Simulation summary

1. V3Pt on amorphous HfSiO4: r²SCAN with HSE06 band edges (remark: a learned potential made the glass; doubtful) hole barrier 4.463 eV
2. largely disordered LaTc/amorphous Al₂O₃ interface, interfacial oxygen 4.5 nm⁻²: r²SCAN with HSE06 band edges (remark: a learned potential made the glass; doubtful) hole barrier 5.252 eV
3. crystalline WAlN2 on amorphous HfO2 with 2 O/nm² between them: r²SCAN with HSE06 band edges (remark: a learned potential made the glass; doubtful) hole barrier 4.16 eV
4. Mo₃Ni/amorphous SiO₂ interface: r²SCAN with HSE06 band edges (remark: a learned potential made the glass; doubtful) hole barrier 5.072 eV